Simulation summary

According to HSE, Sr2CuWO6 (space group I4/m) (remark: other calculations of this phase find no net moment) has a total spin moment of 1.0 μB per formula unit. At the r²SCAN level, orthorhombic Cs3Au2I (space group Cmmm, #65) shows a magnetic moment of 0.00 μB/formula unit. According to r²SCAN, tetragonal CoPtCu2Al4 (space group P4mm, #99) (remark: doubtful: it relaxed to a cell whose proportions differ from the given one's by over 8%; another spin order may be lower) has a total magnetic moment per formula unit of 0.9 μB. According to GGA-PBE, LiGaSe2 (space group R32) has a total spin moment of 0.00 μB/formula unit. At the r²SCAN level, orthorhombic VCoB3 (space group Cmcm, #63) shows a net moment m per formula unit of 0.00 Bohr magnetons. According to GGA-PBEsol, tetragonal Ba4SrGe3 (space group I4/mcm, #140) has a total magnetic moment of 0.00 μB per formula unit. At the HSE level, tetragonal Mg2CdZnO4 (space group I-42m, #121) shows a net moment of 0.00 μB/formula unit. According to r²SCAN, monoclinic Ni5Cu2 (space group C2/m, #12) (remark: other calculations of this phase find no net moment) has a total magnetic moment of 3.16 μB/formula unit. According to r²SCAN, rhombohedral Ba2ThTiO6 (space group R-3, #148) has a net magnetic moment of 0.00 μB/formula unit. According to r²SCAN+rVV10, cubic K2LiScH6 (space group Fm-3m, #225) has a net magnetic moment of 0.00 μB per formula unit. According to r²SCAN, BaCo3Ni2 (space group P6/mmm) (remark: another spin order may be lower) has a net moment m per formula unit of 6.23 Bohr magnetons. At the r²SCAN level, rhombohedral Hf18Ti19Si17 (space group R3m, #160) shows a net moment of 0.00 μB/formula unit. At the r²SCAN level, monoclinic Ca8InSn2 (space group C2/m, #12) shows a net moment m per formula unit of 1.64 Bohr magnetons. According to r²SCAN, rhombohedral La2CoZn16 (space group R3m, #160) has a net moment m per formula unit of 0.00 Bohr magnetons. At the r²SCAN level, orthorhombic LiInSnO4 (space group Imma, #74) shows a magnetic moment of 0.00 μB/formula unit. According to GGA-PBE, tetragonal Fe2CoNi (space group P4/mmm, #123) has a net magnetic moment of 8.09 μB/formula unit. At the r²SCAN+rVV10 level, tetragonal BiScO4 (space group I4_1md, #109) shows a total magnetic moment per formula unit of 0.00 μB. According to r²SCAN+rVV10, BeCrCl4 (space group P42/mcm) has a net moment per formula unit of 0.00 μB. At the r²SCAN level, rhombohedral Ca3Ni7In2 (space group R3m, #160) shows a total spin moment of 0.00 μB per formula unit. At the r²SCAN level, rhombohedral VBN2 (space group R3m, #160) shows a net moment per formula unit of 0.00 μB. According to r²SCAN, tetragonal SrS2 (space group P4/mbm, #127) has a net magnetic moment of 0.00 μB/formula unit. At the rSCAN level, tetragonal SrFeAlSe4 (space group P4/nbm, #125) (remark: another spin order may be lower) shows a net magnetic moment of 5.00 μB per formula unit. According to HSE, rhombohedral Sc3VO6 (space group R3, #146) (remark: another spin order may be lower) has a total spin moment per formula unit of 2.0 μB. At the HSE level, monoclinic Cs2ThTe3 (space group C2/m, #12) shows a net magnetic moment of 0.00 μB per formula unit.